C14H19N3O3 (P21, no. 4) by r²SCAN+rVV10 => ΔE_hull 123 meV/atom, cohesive energy per atom 4.77 eV per atom, crystallographic density D_x 1.31 g/cm3
K2Mg[B6O7(OH)6]2·4H2O (P-1) by r2SCAN => shear modulus of elasticity 16.1 GPa, Young modulus 39.8 GPa, Poisson ratio 0.24, crystallographic density D_x 2.05 g/cm3, bulk modulus under hydrostatic loading 22.4 GPa, universal elastic anisotropy index 0.85
marcasite CrSb2, Sb-121 Mossbauer data by r2SCAN => isomer shift at Sb nuclei (InSb standard) -0.47 mm/s, antimony nuclear quadrupole coupling e²Qq 12.58 mm/s, V_zz at the Sb nucleus -28.7 ×10²¹ V/m², EFG asymmetry parameter η at the Sb site 0.04
Pt3Cu3In2 (Pmmm, no. 47) by r2SCAN => unscreened Drude plasma energy 5.31 eV, unscreened plasma energy (minimum over polarisation directions) 4.31 eV, plasmonic quality factor −ε_1/ε_2 at 633 nm 0.48, solar energy absorption of an opaque layer 34 %, daylight transmission at 10 nm thickness 28 %, hyperbolic bandwidth 0.00 eV
amorphous InGaZnO4, magnesium atom occupying a zinc site, site-averaged by HSE06 (remark: this method missed its lab check; a learned potential made the glass; only 3 of 6 sites gave a value) => E_t − E_V, vertical transition +1 → 0 1.95 eV, E_CBM − ε_vert(+1→0) 0.80 eV
Pd12PtSb3 (P4/mmm, no. 123), Sb-121 Mossbauer data by r2SCAN => ⟨δ⟩ relative to InSb 0.72 mm/s
NiPtSbO6 (P42nm, no. 102) by r²SCAN+U => product of resistivity and electron mean free path along the least favourable axis 174 ×10⁻¹⁶ Ω m², current spin polarization -97 %
Zn2Be3O3Te2 (P321) by HSE06 => theoretical E_g 1.31 eV
CrSnAsO6 (P42nm, no. 102), absolute temperature 600 K by r²SCAN+U => phonon frequency at which cumulative κ_lat reaches 50% of the total 93 1/cm, phonon frequency at which cumulative κ_lat reaches 90% of the total 229 1/cm
Ca2Rh2Zn3Ga (Cm) by r2SCAN => absorption cross section per particle volume (C_abs/V) for a small sphere immersed in water, 400 to 700 nm 20 μm²/μm³, absorption cross section per particle volume (C_abs/V) for a small sphere immersed in water, 700 to 1350 nm 5.0 μm²/μm³
Al3B2As5 (I-4m2), Ge substituting for B, 1 in 10 by HSE06 => theoretical maximum bandgap in the neighbourhood of the Fermi energy 0.977 eV, theoretical energy separation between the highest filled and lowest empty states 0.000 eV
Cs2Ge2TeSeS4 (P1, no. 1) by PBEsol => atomic volume 32.8 Å³ per atom